Calculated properties

1. Hf3Zr3AlSb2 in P-62m, no. 189: r2SCAN elastic stiffness constant C11 205 GPa, elastic stiffness constant C12 90.7 GPa, elastic stiffness constant C13 81.9 GPa, elastic stiffness constant C33 151 GPa, elastic stiffness constant C44 68.1 GPa
2. Sr2(SO3)(SO4) in Cm, no. 8: r2SCAN elastic stiffness constant C44 38.4 GPa, elastic stiffness constant C55 29.7 GPa, elastic stiffness constant C66 7.6 GPa, elastic stiffness constant C15 3.8 GPa, elastic stiffness constant C25 14.1 GPa, elastic stiffness constant C35 8.4 GPa
3. La2RhIr3Ga4 in P-4m2, no. 115: r2SCAN elastic stiffness constant C11 198 GPa, elastic stiffness constant C12 102 GPa, elastic stiffness constant C13 117 GPa, elastic stiffness constant C33 200 GPa, elastic stiffness constant C44 35.4 GPa, elastic stiffness constant C66 35.8 GPa
4. CaMnP2O7 (calcium manganese pyrophosphate) in P-1, no. 2: r2SCAN+U elastic stiffness constant C45 10.2 GPa, elastic stiffness constant C46 0.8 GPa, elastic stiffness constant C56 -1.3 GPa
5. LiSrLuS3 in C2/m: r2SCAN elastic stiffness constant C44 39.9 GPa, elastic stiffness constant C55 38.5 GPa, elastic stiffness constant C66 38.9 GPa, elastic stiffness constant C15 -1.8 GPa, elastic stiffness constant C25 -1.6 GPa, elastic stiffness constant C35 2.4 GPa
6. KLi3GeO4 in P-1, no. 2: r2SCAN elastic stiffness constant C45 0.0 GPa, elastic stiffness constant C46 -3.1 GPa, elastic stiffness constant C56 -1.7 GPa
7. C32H20Cl4Cu2N2O8 in C2/m: r2SCAN+rVV10 elastic stiffness constant C46 0.7 GPa
8. C8H8CuN6O4 in P2_1/c, no. 14: r2SCAN+rVV10 elastic stiffness constant C46 0.3 GPa
9. C12H12I3N2Sb in P-1: r2SCAN+rVV10 elastic stiffness constant C44 1.9 GPa, elastic stiffness constant C55 3.5 GPa, elastic stiffness constant C66 20.8 GPa, elastic stiffness constant C14 2.1 GPa, elastic stiffness constant C15 -1.3 GPa, elastic stiffness constant C16 15.5 GPa
10. Hf2In5 in P4/mbm, no. 127: r2SCAN elastic stiffness constant C11 142 GPa, elastic stiffness constant C12 42.4 GPa, elastic stiffness constant C13 47.2 GPa, elastic stiffness constant C33 186 GPa, elastic stiffness constant C44 53.8 GPa, elastic stiffness constant C66 39.3 GPa
11. ZrMoO4 in I41/amd: r2SCAN+U elastic stiffness constant C11 573 GPa, elastic stiffness constant C12 117 GPa, elastic stiffness constant C13 122 GPa, elastic stiffness constant C33 568 GPa, elastic stiffness constant C44 104 GPa, elastic stiffness constant C66 97.7 GPa
12. VCr2C in Cmcm, no. 63: r2SCAN elastic stiffness constant C44 149 GPa, elastic stiffness constant C55 203 GPa, elastic stiffness constant C66 178 GPa